At the r2SCANh level, cubic yttrium oxide (Ia-3, #206) shows a net magnetic moment per formula unit of 0.00 μB. According to r2SCAN+U, Pb2TiReO6 (C2/m) has a net magnetic moment per formula unit of 0.00 μB. According to r2SCAN+rVV10, PdSiS (Pca21, #29) has a net magnetic moment per formula unit of 0.00 μB. According to r2SCAN meta-GGA, CdBa2Ge3 (Fmmm, #69) has a net magnetic moment per formula unit of 0.00 μB.